| Compound | Space group | Theory | Remark | Result |
|---|---|---|---|---|
| YPt₄Zn₈ | I4/mmm, No. 139 | DFT (PBE) | - | unit-cell volume (26 atoms) 423.8 Å³ |
| C₄H₃BrN₂ | P2₁/c, No. 14 | PET-MAD-S 1.6+D3(BJ) (machine-learned potential) | - | unit-cell volume (40 atoms) 483.6 Å³ |
| LaLi2 | P6/mmm | rSCAN | - | unit-cell volume 81.63 Å³; number of atoms in the cell 3 |
| Ca2B6O11 | P21/c | r2SCAN meta-GGA | - | unit-cell volume (76 atoms) 738.7 Å³ |
| CdBe₄S₄Te | R3m, No. 160 | MACE-MPA-0 (machine-learned potential) | - | unit-cell volume (hexagonal axes) 549.1 Å³; number of atoms in the cell 30; volume per atom 18.30 Å³ |
| Na2Ti3O7 | P21/m | r²SCAN+rVV10 | - | unit-cell volume (Z = 2) 286.6 Å³ |
| Ru₃PtPdNi₇ | Fmmm, No. 69 | r2SCAN meta-GGA | - | unit-cell volume 1156 Å³; number of formula units Z 8 |
| Mg₂PdSi₂ | P4/mbm, No. 127 | r2SCAN meta-GGA | - | unit-cell volume (10 atoms) 167.3 Å³ |
| Re₂C | P6₃/mmc, No. 194 | r2SCAN meta-GGA | - | unit-cell volume 69.06 Å³; number of formula units Z 2 |
| InAlS₃ | R3c, No. 161 | DFT (PBEsol) | - | unit-cell volume (hexagonal axes) 577.5 Å³; number of formula units Z 6 |
| Li₂GeWO₆ | P4/m, No. 83 | r²SCAN+rVV10 | - | unit-cell volume (10 atoms) 99.90 Å³; volume per atom 9.990 Å³ |
| Sr₃Cl₂F₄ | Amm2, No. 38 | r²SCAN+rVV10 | - | unit-cell volume 319.0 Å³; number of formula units Z 2 |
| Mg₂AuAg | Fm3̄m, No. 225 | DFT (PBE) | - | unit-cell volume (16 atoms) 291.0 Å³ |
| AuIn | Pm, No. 6 | DFT-LDA | - | unit-cell volume 205.0 Å³; number of formula units Z 5 |
| Heusler Rh₂MnGe | - | r2SCAN meta-GGA | - | unit-cell volume (16 atoms) 220.0 Å³ |
| Y₂CrMnO₆ | P2₁/c, No. 14 | HSE06 hybrid DFT | not the ground state | unit-cell volume 220.3 Å³; number of atoms in the cell 20 |